Task: estimate the r2SCAN+rVV10 result for In3PO7 (space group R3m).
Answer: unit cell volume (hexagonal axes) 453.3 Å³ and number of atoms in the cell 33